Computed values

crystal & symmetry & method & peak figure of merit with electrons at 900 K for the lattice scaled from 300 K \\
\hline
AgBe2AlTe4 & I-42m & derived from AMSET without the carriers' screening of phonons (r2SCAN's bands fitted to HSE06's, with spin-orbit coupling), and from the phonons' Boltzmann equation (r2SCAN+rVV10) & 0.83 \\